Simulation summary

Formula  Space group  Functional  Result
LuFe2O4  R-3m  optB88-vdW  volume of the unit cell (hexagonal axes, Z = 3) 255.2 Å³
KO  P-62m, #189  DFT (r2SCAN)  volume of the unit cell (12 atoms) 214.9 Å³; volume per atom 17.91 Å³
ordered Cd0.5Hg0.5Te  I-42d, #122  hybrid DFT (HSE06)  volume of the unit cell (16 atoms) 565.4 Å³
MgTiRhIn  F-43m  DFT (r2SCAN)  volume of the unit cell 265.9 Å³; number of atoms in the cell 16; volume per atom 16.62 Å³
CaAg2TiS4  I-4  MACE-MPA-0 (machine-learned potential)  volume of the unit cell 406.5 Å³; number of formula units Z 2
Pb5HgSe3Te3  P3m1  MACE-MPA-0 (machine-learned potential)  volume of the unit cell (Z = 1) 379.0 Å³
GaAl3PNAs2  Cm  hybrid DFT (HSE06)  volume of the unit cell (Z = 2) 296.4 Å³
CdSn2Se3  P-3m1, #164  SCAN+rVV10  volume of the unit cell 153.4 Å³; number of formula units Z 1
Zr2Nb2Ge3  C2/m  SevenNet-0 (machine-learned potential)  volume of the unit cell (14 atoms) 258.8 Å³
NiSn3V16O48  P1  DFT (r2SCAN)  volume of the unit cell 974.4 Å³; number of formula units Z 1
TiNb2  P63/mmc  DFT (PBEsol)  volume of the unit cell (6 atoms) 103.8 Å³
wurtzite CdSe  P63mc, #186  r²SCAN+rVV10  volume of the unit cell (4 atoms) 113.6 Å³; volume per atom 28.41 Å³
TiGeAs  I4mm  hybrid DFT (HSE06)  volume of the unit cell (6 atoms) 94.38 Å³
SnPb3S3Se  Pmmm, #47  PET-OMAD-S (machine-learned potential)  volume of the unit cell 207.0 Å³; number of atoms in the cell 8
Ir5Co  P4/mmm, #123  hybrid DFT (HSE06)  volume of the unit cell (Z = 1) 83.01 Å³
BaPt8HgSi8  P1, #1  DFT (r2SCAN)  volume of the unit cell 326.3 Å³; number of formula units Z 1; volume per atom 18.13 Å³
Cs2AgAuI3Cl3  Fmm2, #42  PET-OMat-S+D3(BJ) (machine-learned potential)  volume of the unit cell (Z = 4) 1429 Å³
LaPd2Au  R-3m, #166  PET-OMAD-S (machine-learned potential)  volume of the unit cell (hexagonal axes, 12 atoms) 254.9 Å³
Co5Ni  Cmmm, #65  HSEsol  volume of the unit cell 131.1 Å³; number of atoms in the cell 12
Ni3Sn4  C2/m  DFT (r2SCAN)  volume of the unit cell (Z = 2) 248.4 Å³; volume per atom 17.74 Å³
WNi4  Immm  DFT (PBEsol)  volume of the unit cell 114.4 Å³; number of formula units Z 2
ZnBe2N2  P-3m1, #164  DFT (r2SCAN)  volume of the unit cell (5 atoms) 38.45 Å³
NbSCl  P-3m1, #164  HSE06+D3  volume of the unit cell 109.2 Å³; number of atoms in the cell 6
CuSe  R3m  DFT (PBEsol)  volume of the unit cell (hexagonal axes) 355.1 Å³; number of atoms in the cell 18; volume per atom 19.73 Å³
BaEuNi4P4  C2/m, #12  DFT (PBEsol)  volume of the unit cell (20 atoms) 329.7 Å³
Mg2As2O7  P-1, #2  DFT (r2SCAN)  volume of the unit cell (22 atoms) 260.9 Å³
WFe  P63/mmc  DFT (r2SCAN)  volume of the unit cell 164.2 Å³; number of formula units Z 6; volume per atom 13.68 Å³
Ca2MgAu2  C2/m, #12  DFT (r2SCAN)  volume of the unit cell 495.2 Å³; number of atoms in the cell 20
Ba4Te2I3  P-3m1  DFT (r2SCAN)  volume of the unit cell (9 atoms) 422.3 Å³; volume per atom 46.92 Å³
h-ZrRuP  -  MACE-MPA-0 (machine-learned potential)  volume of the unit cell (Z = 3) 138.3 Å³; volume per atom 15.37 Å³
NbWC  P3m1, #156  vdW-DF-C09  volume of the unit cell 39.30 Å³; number of atoms in the cell 3; volume per atom 13.10 Å³
Hg6Zn3Cd3Se4Te8  C2, #5  Stillinger-Weber (force field)  volume of the unit cell (Z = 2) 1453 Å³